DFT results

V₁₆CuSi₇O₅₆ in #148 | r2SCAN (remark: the magnetic order is undecided) | magnetic moment: 1.16 μB per formula unit